DFT results

According to r2SCAN+rVV10, LiBaP (P-6m2) has an elastic tensor component C11 of 85.6 GPa, an elastic tensor component C12 of 24.5 GPa, an elastic tensor component C13 of 14.8 GPa, an elastic tensor component C33 of 94.1 GPa and an elastic tensor component C44 of 20.1 GPa.

According to r2SCAN shifted to the HSE06 gap, silver copper fluoride (AgCuF5) (No. 2) has a computed blueshift of the absorption onset from the bandgap of 0.10 eV, a photon energy at which the direct absorption coefficient reaches 10 μm⁻¹ of 2.24 eV, a direct absorption coefficient at 589 nm of 0.00 per μm and a photovoltaic efficiency limit of a 0.5 μm film from direct optical transitions of 18.3 %.

According to DFT-r2SCAN, Nb2Ni3Rh3 (Pmmm) has an average Bader charge of Nb of 1.40 e, an average Bader charge of Ni of -0.26 e and an average Bader charge of Rh of -0.67 e.

According to DFT (LDA), intermetallic NbV4Pd5 (No. 123) has an electronic density of states near the Fermi level (within about 0.2 eV) of 1.006 states/eV per atom.

At the DFT-r2SCAN level, the intermetallic Y2Pd (001) surface (No. 62) (terminated by Y over YPd) shows a Δz of surface Y (positive away from the slab center) of -0.04 angstrom.

According to r2SCAN+rVV10, Ra3V2Se8 (R-3m) has an energy above hull (E_hull) of 4 meV atom⁻¹, a cohesive energy Ec of 4.30 eV atom⁻¹, a crystallographic density Dx of 5.90 g/cc and a spin-orbit-corrected formation energy per atom of -1.488 eV atom⁻¹.

According to r2SCAN+SOC, zirconium nickel germanide (ZrNiGe) (No. 62) (remark: The undoped crystal's own electrons and holes change the coefficient by 10 μV/K or more up to 10²¹ per cm³ at 300 K, up to 10²¹ at 600 K and up to 10²¹ at 900 K, and the second set's often at heavier doping and lower temperature too. Those values, of which some even have their sign reversed, hang on the overlap, and on giving electrons and holes the same relaxation time. HSE06 gives these bands no gap) has a S_undoped(300 K) of -42 uV/K, a S_undoped(600 K) of -53 uV/K and a S_undoped(900 K) of -57 uV/K.

According to WC, Ge5Si4C (No. 44) (under biaxial strain of +1% in the (001) plane) has an electronic density of states near the Fermi level (within about 0.2 eV) of 0.094 states/eV per atom.